Simulation summary

Ziman's formula (on r²SCAN's electron-phonon coupling, with PBEsol's spin-orbit correction) predicts that Hf3InTc2 in P4/mmm, no. 123 has a relative increase in electron-phonon resistivity with temperature at 300 K in r²SCAN (spin-orbit correction included, if any) of 0.361 % per K. Ziman's formula (on r²SCAN's electron-phonon coupling, with PBEsol's spin-orbit correction) gives In4As3Te in I-42m a relative increase in electron-phonon resistivity with temperature at 300 K in r²SCAN (spin-orbit correction included, if any) of 0.345 % per K. Ziman's formula (on r²SCAN's electron-phonon coupling, with PBEsol's spin-orbit correction) gives Bi2LiPd in P-3m1, no. 164 a relative increase in electron-phonon resistivity with temperature at 300 K in r²SCAN (spin-orbit correction included, if any) of 0.345 % per K.